DFT results

## tetragonal Ag2BeGeSe4 in I-4, Va_Ag defect, site 2a: 0 0 0
hybrid DFT (HSE06) results
transition level above valence band (0/-1): 0.06 eV
transition level below conduction band (0/-1): 1.64 eV

## tetragonal BiOCl in P4/nmm, V on Bi's site
r2SCAN+rVV10 with HSE06 band edges results
transition level above valence band (+2/+1): 1.39 eV
transition level below conduction band (+2/+1): 2.19 eV
transition level above valence band (+1/0): 1.72 eV
transition level below conduction band (+1/0): 1.86 eV
transition level above valence band (0/-1): 3.20 eV
transition level below conduction band (0/-1): 0.38 eV

## amorphous Hf–Si–O (16.7 at.% Hf, 16.7 at.% Si and 66.7 at.% O), Fe_Si defect, site-averaged
DFT (r2SCAN) results
remark: the same calculation in HSE06 failed its lab check; a learned potential made the glass
transition level above valence band (+1/0): 0.38 eV
transition level above valence band (0/-1): 1.30 eV
transition level above valence band (-1/-2): 3.49 eV
transition level above valence band (-2/-3): 4.61 eV
transition level above valence band (+1/-1): 0.84 eV

## xenotime TbPO4, F_O defect
r2SCAN with HSE06 band edges results
remark: 4f levels left out
transition level above valence band (+1/-1): 4.74 eV
transition level below conduction band (+1/-1): 3.14 eV

## tetragonal BaSe3 in P-421m, As_Se defect, Wyckoff site 2c, atomic coordinates 0, 0.5, 0.17
r2SCAN+rVV10 with HSE06 band edges results
transition level above valence band (0/-1): 0.86 eV
transition level below conduction band (0/-1): 1.05 eV

## orthorhombic Zn2BeO3 in Imm2, Be_i defect
r2SCAN with HSE06 band edges results
remark: further charges may be stable
transition level above valence band (+2/+1): 3.35 eV
transition level below conduction band (+2/+1): 0.22 eV
transition level above valence band (+1/0): 3.52 eV
transition level below conduction band (+1/0): 0.06 eV

## monoclinic C6H4N4O3Zn in P21/c, Va_H defect, at (0.47, 0.63, 0.23) on a 4e lattice site
r2SCAN+rVV10 with HSE06 band edges results
remark: further charges may be stable
transition level above valence band (+1/0): 2.35 eV
transition level below conduction band (+1/0): 1.87 eV
transition level above valence band (0/-1): 2.71 eV
transition level below conduction band (0/-1): 1.52 eV

## orthorhombic Cu2HgSiSe4 in Pmn21, P_Si defect
hybrid DFT (HSE06) results
transition level above valence band (+1/0): 1.05 eV
transition level below conduction band (+1/0): 0.00 eV

## cubic ZnSc2O4 in Fd-3m, Zn_Sc defect
hybrid DFT (HSE06) results
remark: further charges may be stable
transition level above valence band (0/-1): 0.72 eV
transition level below conduction band (0/-1): 4.16 eV

## monoclinic ScWN3 in P21/m, N_i defect
r2SCAN with HSE06 band edges results
remark: further charges may be stable
transition level above valence band (-1/-3): 2.46 eV
transition level below conduction band (-1/-3): 0.12 eV

## triclinic Y4Zr3O12 in P-1, Va_Y defect, 2i position, fractional coordinates 0.3, 0.13, 0.61
r2SCAN with HSE06 band edges results
remark: further charges may be stable
transition level above valence band (0/-2): 1.57 eV
transition level below conduction band (0/-2): 4.25 eV
transition level above valence band (-2/-3): 1.72 eV
transition level below conduction band (-2/-3): 4.11 eV

## triclinic SrBi6O4(PO4)4 in P-1, Li_Sr defect
r2SCAN with HSE06 band edges results
remark: further charges may be stable
transition level above valence band (0/-1): 0.83 eV
transition level below conduction band (0/-1): 4.10 eV

## RbTmO2 in R-3m, interstitial H
DD-RSH-CAM results
remark: 4f levels left out
transition level above valence band (+1/-1): 4.90 eV
transition level below conduction band (+1/-1): 1.90 eV

## amorphous Al–Hf–O (25 at.% Al, 12.5 at.% Hf and 62.5 at.% O), vanadium at the hafnium position, site-averaged
DFT (r2SCAN) results
remark: the same calculation in HSE06 failed its lab check; a learned potential made the glass
transition level above valence band (+1/0): 1.54 eV
transition level above valence band (0/-1): 2.34 eV
transition level above valence band (-1/-2): 3.98 eV

## GaAlP2 in R3m, interstitial H
r2SCAN with HSE06 band edges results
transition level above valence band (+1/-1): 1.18 eV
transition level below conduction band (+1/-1): 1.08 eV

## baddeleyite (ZrO2), N_O–F_O complex
PBE0 results
remark: F_O–N_O(+5) may not be converged
transition level above valence band (+5/+3): 1.70 eV

## monoclinic Na2Te2O5 in C2/c, Nb_Te defect, 8f site at (0.06, 0.5, 0.18)
r2SCAN with HSE06 band edges results
transition level above valence band (0/-1): 2.39 eV
transition level below conduction band (0/-1): 1.70 eV

## inverse spinel MgGa2O4 in Imma, Ga_Mg defect
hybrid DFT (HSE06) results
transition level above valence band (+1/0): 4.51 eV
transition level below conduction band (+1/0): 0.04 eV

## K3Ge(OH)S3·H2O in P-1, Sb on Ge's site
hybrid DFT (HSE06) results
remark: further charges may be stable
transition level above valence band (+1/-1): 2.46 eV
transition level below conduction band (+1/-1): 1.81 eV

## Zn2Si2SbAs3 in C2, Si vacancy
r2SCAN with HSE06 band edges results
remark: further charges may be stable
transition level above valence band (+2/+1): 0.00 eV
transition level below conduction band (+2/+1): 1.38 eV
transition level above valence band (+1/0): 0.27 eV
transition level below conduction band (+1/0): 1.11 eV
transition level above valence band (0/-2): 0.94 eV
transition level below conduction band (0/-2): 0.44 eV

## Si2N2O in Cmc21, C on N's site next to a vacancy of N
DFT (r2SCAN) results
remark: C_N–v_N(+1) can rearrange into a lower defect; C_N–v_N(0) can rearrange into a lower defect; C_N–v_N can rearrange into a lower defect
transition level above valence band (+1/0): 0.98 eV

## BaV8O21 in P-1, Mo on V's site, site 2i at 0.46 0.18 0.08
r2SCAN with HSE06 band edges results
remark: further charges may be stable
transition level above valence band (+1/0): 2.25 eV

## tetragonal Cu2BeSiSe4 in I-42m, F_Se defect
r2SCAN with HSE06 band edges results
transition level above valence band (+1/-1): 0.49 eV
transition level below conduction band (+1/-1): 1.21 eV

## hexagonal antiperovskite Ba3SbN, O_Sb defect
hybrid DFT (HSE06) results
transition level above valence band (+1/0): 0.74 eV
transition level below conduction band (+1/0): 0.69 eV
transition level above valence band (0/-1): 1.34 eV
transition level below conduction band (0/-1): 0.09 eV

## Dy₂O₃ in Ia-3, germanium incorporated on the dysprosium sublattice, 8a position with (x, y, z) = (0, 0, 0)
hybrid DFT (HSE06) results
remark: 4f levels left out
transition level above valence band (+1/-1): 3.48 eV
transition level below conduction band (+1/-1): 2.00 eV

## chalcopyrite BeSiN2 in I-42d, Be on Si's site
DD-RSH-CAM results
transition level above valence band (+1/0): 1.52 eV
transition level below conduction band (+1/0): 4.29 eV
transition level above valence band (0/-1): 1.98 eV
transition level below conduction band (0/-1): 3.82 eV

## monoclinic SrSnV2O8 in C2/c, F_O defect, 8f site at (0.04, 0.28, 0.09)
r2SCAN with HSE06 band edges results
transition level above valence band (+1/0): 3.36 eV
transition level below conduction band (+1/0): 1.50 eV

## orthorhombic MgGeO3 in Pbca, F_O defect, Wyckoff site 8c, atomic coordinates 0.03, 0.69, 0.49
hybrid DFT (HSE06) results
transition level above valence band (+1/-1): 4.27 eV
transition level below conduction band (+1/-1): 0.73 eV

## monoclinic BaAg2PdF6 in C2/m, O_F defect, on the 8j site with fractional coordinates 0.08, 0.26, 0.37
hybrid DFT (HSE06) results
transition level above valence band (+1/0): 0.35 eV
transition level below conduction band (+1/0): 2.94 eV
transition level above valence band (0/-1): 1.55 eV
transition level below conduction band (0/-1): 1.74 eV

## Pb3ZrTi2O9 in Pmm2, O vacancy, site 1d at 0.5 0.5 0.11
hybrid DFT (HSE06) results
remark: further charges may be stable
transition level above valence band (+2/+1): 2.97 eV
transition level below conduction band (+2/+1): 0.42 eV

## orthorhombic Y2Se3 in Fddd, N_Se defect, 32h site at (0.12, 0.37, 0.21)
hybrid DFT (HSE06) results
remark: further charges may be stable
transition level above valence band (+1/-1): 0.12 eV
transition level below conduction band (+1/-1): 1.96 eV

## orthorhombic CdSnAsP in I212121, O_As defect
hybrid DFT (HSE06) results
remark: further charges may be stable
transition level above valence band (+1/-1): 0.67 eV
transition level below conduction band (+1/-1): 0.08 eV